DFT results

Calculations on KBr3 in Pnnm with hybrid DFT (HSE06) yield a calculated least direct gap of 3.41 eV.

With PBEsol+DMFT at 600 K with a fixed double counting, paramagnetic, we obtain for MnBe2 in No. 194 (double counting: fixed, kelvin: 600) a paramagnet's gap by DMFT of 0.0 eV, a mass enhancement by DMFT of 2.8, an electronic heat capacity coefficient γ by DMFT, per formula unit of 17.1 mJ/(mol K²), a paramagnet's largest lasting local moment along one axis by DMFT of 1.4 μB and a largest instantaneous local moment along one axis by DMFT of 2.39 μB.